Simulation summary

crystal	symmetry	functional	remark	enthalpy of formation [eV per atom]
hexagonal SnCu	P6/mmm	GGA-PBEsol	-	0.0
TiCoPdIn	P4/nmm	PET-OMat-S (machine-learned potential)	-	-0.4
tetragonal LuSi2TaO8	I-4	LDA	doubtful: it includes the strain energy of another functional's geometry	-3.4
rhombohedral Zr2PTe2	R-3m	r2SCAN+D4	-	-1.3
Ta2RuPd6	C2/m	r²SCAN	-	-0.4
orthorhombic ReSrO2N	Pmma	r²SCAN	-	-1.9
hexagonal GaCo3Mg2	P6_3/mmc	r²SCAN	-	-0.1
monoclinic Ge2ZnO2Cl2	C2/m	RPA@r2SCAN	-	-1.2
rhombohedral MnIn3Co2S8	R-3m	r²SCAN	-	-0.7
monoclinic AuSbF2	C2	r2SCAN+rVV10	-	-1.6
monoclinic VGaF5	C2/c	r2SCAN+U	-	-2.9
La4CS3	P2/c	r2SCAN+rVV10	-	-1.9
orthorhombic SnGeSi3	Imm2	GGA-PBEsol	-	0.1
orthorhombic HgNH2Cl	Pmma	rev-vdW-DF2	-	-0.4
rhombohedral LaNa2CsCl6	R3	HSE	-	-2.2
chalcopyrite BeGeAs2	-	HSE06+D3	-	-0.2